{"compound": "BaMg4Si3", "space_group": "P4/mmm", "method": "DFT (r2SCAN)", "total magnetic moment [μB per formula unit]": 0.00}